DFT results

TiN
functional: DFT (LDA)
unit cell volume (Z = 4): 72.61 Å³

AlInSi2S6 [Cm]
functional: rVV10
unit cell volume: 431.9 Å³
number of atoms in the cell: 20
volume per atom: 21.60 Å³

Tl2SbF5 [Cm, No. 8]
functional: PBE0
unit cell volume (Z = 2): 323.0 Å³

Ru2NbIn [P4/mmm, No. 123]
functional: r2SCAN+rVV10
unit cell volume (4 atoms): 63.96 Å³
volume per atom: 15.99 Å³

GeSi2O6 [C2]
functional: DFT-r2SCAN
unit cell volume (18 atoms): 232.4 Å³
volume per atom: 12.91 Å³

hcp Re
functional: DFT (LDA)
unit cell volume: 28.48 Å³
number of atoms in the cell: 2
volume per atom: 14.24 Å³

In2GaAlAs4 [R3m, No. 160]
functional: DFT-r2SCAN
unit cell volume (hexagonal axes): 614.0 Å³
number of formula units Z: 3

Na3PSe4 [P-42_1c, No. 114]
functional: DFT-PBE
unit cell volume: 402.9 Å³
number of atoms in the cell: 16
volume per atom: 25.18 Å³

NbCu5 [P6_322, No. 182]
functional: DFT-PBE
unit cell volume: 156.9 Å³
number of atoms in the cell: 12

K2Li5Sb2 [P-3m1, No. 164]
functional: DFT-PBEsol
unit cell volume: 248.0 Å³
number of formula units Z: 1

ordered Ba0.5Ca0.5Zr0.5Hf0.5O3 [F-43m, No. 216]
functional: optB88-vdW
unit cell volume: 574.4 Å³
number of atoms in the cell: 40

CuMoN2 [P-6m2, No. 187]
functional: DFT-r2SCAN
unit cell volume (Z = 1): 44.88 Å³

Au2InBS4 [I-4]
functional: GAM
unit cell volume: 337.2 Å³
number of formula units Z: 2

W2N3 [P63/mmc]
functional: DFT-r2SCAN
unit cell volume (10 atoms): 115.3 Å³

La2Nb2O5Se2 [I4/mmm, No. 139]
functional: DFT-r2SCAN
unit cell volume (Z = 2): 395.8 Å³
volume per atom: 17.99 Å³

TaSe2 [P6_3/mmc, No. 194]
functional: DFT (LDA)
unit cell volume: 124.5 Å³
number of formula units Z: 2
volume per atom: 20.76 Å³

hcp Au
functional: optB88-vdW
unit cell volume (2 atoms): 35.96 Å³

Zr4P3S [R-3m, No. 166]
functional: DFT-r2SCAN
unit cell volume (hexagonal axes): 445.4 Å³
number of atoms in the cell: 24

NaYbO2 [R-3m, No. 166]
functional: DFT-PBEsol
unit cell volume (hexagonal axes, 12 atoms): 155.9 Å³

post-perovskite CaIrO3
functional: DFT-r2SCAN
unit cell volume (Z = 4): 226.2 Å³

AlBNP [P3m1, No. 156]
functional: WC
unit cell volume (4 atoms): 45.83 Å³
volume per atom: 11.46 Å³

RbNiBiF6 [Imma, No. 74]
functional: PBE+U
unit cell volume: 695.9 Å³
number of formula units Z: 4

Zn2Si2Bi3Sb [C2, No. 5]
functional: DFT-r2SCAN
unit cell volume (Z = 2): 474.5 Å³

SrSc2O4 [Ama2, No. 40]
functional: r2SCAN+rVV10
unit cell volume (28 atoms): 466.7 Å³

Ga3AlSb4 [Cm, No. 8]
functional: LAK
unit cell volume: 491.9 Å³
number of formula units Z: 2

alpha-BaCu2Se2
functional: DFT-PBEsol
unit cell volume (Z = 4): 419.9 Å³

Cu2HgGeTe4 [I-4, No. 82]
functional: DFT-r2SCAN
unit cell volume (Z = 2): 460.0 Å³

KTi3Bi3Te [R-3m, No. 166]
functional: DFT-r2SCAN
unit cell volume (hexagonal axes): 1290 Å³
number of atoms in the cell: 48

Ti2RhCu3Al2 [P3m1]
functional: DFT-HSE06
unit cell volume (8 atoms): 114.9 Å³

Ba2ZnWO6 [Fm-3m, No. 225]
functional: BEEF-vdW
unit cell volume: 558.6 Å³
number of formula units Z: 4
volume per atom: 13.97 Å³

ErBiO3 [R3c]
functional: DFT-r2SCAN
unit cell volume (hexagonal axes): 463.8 Å³
number of atoms in the cell: 30
volume per atom: 15.46 Å³

orthorhombic Nd2TiO5
functional: r2SCANh
unit cell volume: 472.0 Å³
number of formula units Z: 4